First-principles data

With r2SCAN+U, we obtain for InGaVF6 (space group No. 149) an electron mass (in the ab plane) of 0.79 m_e and an electron mass (along c) of 1.0 m_e.

Calculations on RbPb2MoF8 (space group No. 10) with HSE06 yield a calculated band gap of 3.43 eV.

Calculations on ScNbSe2 (space group No. 194) with r2SCAN yield a magnetic moment of 0.00 μB per atom.

Calculations on electrons in the conduction band of BaCdPF (space group No. 129) with r2SCAN + SOC yield a Seebeck coefficient at 300 K (doping 1e+18 per cm³) of -374 μV/K, a Seebeck coefficient at 300 K (doping 1e+19 per cm³) of -187 μV/K and a Seebeck coefficient at 300 K (doping 1e+20 per cm³) of -59 μV/K.